DFT results

Compound, Space group, Method, Remark, Result
monoclinic Zn₄SiN₄, "P2₁/m, monoclinic", r2SCAN, -, net moment per formula unit 0.00 μB
TlPb, P4/mmm, r2SCAN, -, magnetic moment 0.00 μB/formula unit
triclinic WNa₄O₅, "P1̄, triclinic", r2SCAN, -, net magnetic moment 0.00 μB per formula unit
orthorhombic AlZr₂Si, "Amm2, orthorhombic", PBE, -, magnetic moment 0.00 μB/formula unit
hexagonal V₆Ba₁₀O₂₅, "P6̄, hexagonal", HSE06, -, magnetic moment 0.00 μB per formula unit
cubic NbAg₃S₄, "P4̄3m, cubic", r2SCAN, -, total magnetic moment 0.00 μB per formula unit
tetragonal PbAl₁₆Ni₃₁Hf₁₆, "I4̄m2, tetragonal", r2SCAN, -, total magnetic moment per formula unit 0.00 μB
CsCl-type PdCa, -, PBE, -, net moment 0.00 μB/formula unit
tetragonal Ta₃Ca₂NaO₁₀, "I4̄m2, tetragonal", r2SCAN+rVV10, -, magnetic moment 0.00 μB/formula unit
orthorhombic GaNiTl₂F₇, "Imma, orthorhombic", r2SCAN, -, net moment 0.00 μB/formula unit
CrP2Se6, R3, TM, -, magnetic moment 2.00 μB per formula unit
spinel mercury thiochromite, -, r2SCAN+rVV10, -, total magnetization per formula unit 6.00 μ_B
tetragonal MnPbCa₂O₆, "I4/m, tetragonal", PBE, another spin order may be lower, net magnetic moment 3.0 μB/formula unit
monoclinic iron thiophosphate, "C2/m, monoclinic", HSE06, other calculations of this phase find no net moment, net magnetisation 4.0 μB per formula unit
RaSrAt4, Pm, r2SCAN+rVV10, -, magnetic moment per formula unit 0.00 μB
tetragonal MoLa₂O₆, "I4₁/acd, tetragonal", r2SCAN+U, -, net moment 0.00 μB/formula unit